Computed values

r2SCAN meta-GGA run on La8In3Ga [Cmc21] finished: 5d-projected electron count per La site in the occupied bands = 2.2, La 5d-band center vs. E_F (occupied states) = -1.36 eV, 4f-projected electron count per La site in the occupied bands = 0.1, La 4f-band center vs. E_F (occupied states) = -0.88 eV, 5s-projected electron count per In site in the occupied bands = 1.2, In 5s-band center vs. E_F (occupied states) = -5.33 eV
r2SCAN meta-GGA run on MgMnP [Pnma] finished: 3d-projected electron count per Mn site in the occupied bands = 5.8, Mn 3d-band center vs. E_F (occupied states) = -2.87 eV, 3p-projected electron count per P site in the occupied bands = 4.6, P 3p-band center vs. E_F (occupied states) = -4.52 eV
r2SCAN meta-GGA run on Mg2FeCo3 [R-3m] finished: 3d-projected electron count per Fe site in the occupied bands = 6.8, Fe 3d-band center vs. E_F (occupied states) = -2.88 eV, 3d-projected electron count per Co site in the occupied bands = 7.9, Co 3d-band center vs. E_F (occupied states) = -2.60 eV
r2SCAN meta-GGA run on Ba3Zn8In3 [Immm] finished: 5p-projected electron count per In site in the occupied bands = 2.8, In 5p-band center vs. E_F (occupied states) = -2.55 eV
r2SCAN meta-GGA run on TiRhIrIn [I-4m2] finished: 5s-projected electron count per In site in the occupied bands = 1.1, In 5s-band center vs. E_F (occupied states) = -7.01 eV, 5p-projected electron count per In site in the occupied bands = 2.4, In 5p-band center vs. E_F (occupied states) = -3.92 eV
r²SCAN+rVV10 run on C13H15N5O2S [P-1] finished: 2p-projected electron count per C site in the occupied bands = 2.6, band center ε_2p − E_VBM of occupied C states = -5.03 eV, 1s-projected electron count per H site in the occupied bands = 0.6, band center ε_1s − E_VBM of occupied H states = -5.79 eV, 2p-projected electron count per O site in the occupied bands = 4.5, band center ε_2p − E_VBM of occupied O states = -4.57 eV
r²SCAN+rVV10 run on KAgTiTe3 [P21/m] finished: 5s-projected electron count per Te site in the occupied bands = 1.8, band center ε_5s − E_VBM of occupied Te states = -11.27 eV, 5p-projected electron count per Te site in the occupied bands = 4.7, band center ε_5p − E_VBM of occupied Te states = -2.73 eV
r2SCAN meta-GGA run on Cu5Zn8 [I-43m] finished: 3d-projected electron count per Cu site in the occupied bands = 9.8, Cu 3d-band center vs. E_F (occupied states) = -3.39 eV, 3d-projected electron count per Zn site in the occupied bands = 10, Zn 3d-band center vs. E_F (occupied states) = -7.74 eV
r²SCAN+rVV10 run on Tl2GeS3 [P-1] finished: 3p-projected electron count per S site in the occupied bands = 4.5, band center ε_3p − E_VBM of occupied S states = -2.37 eV
r2SCAN meta-GGA run on Pd3Sn2Sb [Cmcm] finished: 5s-projected electron count per Sb site in the occupied bands = 1.6, Sb 5s-band center vs. E_F (occupied states) = -9.69 eV, 5p-projected electron count per Sb site in the occupied bands = 3.3, Sb 5p-band center vs. E_F (occupied states) = -3.53 eV
r2SCAN meta-GGA run on Mn2Co [C2/m] finished: 3d-projected electron count per Mn site in the occupied bands = 5.7, Mn 3d-band center vs. E_F (occupied states) = -3.03 eV, 3d-projected electron count per Co site in the occupied bands = 7.8, Co 3d-band center vs. E_F (occupied states) = -2.26 eV
r2SCAN meta-GGA run on Ir5In2B4 [Cm] finished: 5d-projected electron count per Ir site in the occupied bands = 7.8, Ir 5d-band center vs. E_F (occupied states) = -4.37 eV, 5s-projected electron count per In site in the occupied bands = 1.0, In 5s-band center vs. E_F (occupied states) = -6.70 eV, 5p-projected electron count per In site in the occupied bands = 1.8, In 5p-band center vs. E_F (occupied states) = -5.05 eV